{"compound": "MoCuKCl6", "space_group": "No. 15", "method": "r2SCAN+U+rVV10", "largest sphere-integrated spin magnetic moment [Bohr magnetons]": 2.08}
{"compound": "sinoite (disilicon dinitride oxide)", "system": "nearest-neighbor P_Si–H_i pair", "method": "DFT-HSE06", "remark": "P_Si–H_i(+2) is lower with its parts further apart", "complex binding energy (positive = bound) for Fermi level at the valence band maximum [eV]": -0.97}